Computed values

Q: What does r2SCAN give for Sc3PdGe3 (C2/m)?
A: The bulk modulus K is 107 GPa.

Task: estimate the r²SCAN+U result for PbFeZr(PO4)3 (R3c).
Answer: E_hull 0.0 meV per atom, density ρ 4.17 g/cm3 and formation energy E_f calculated with spin–orbit coupling (SOC) -2.568 eV per atom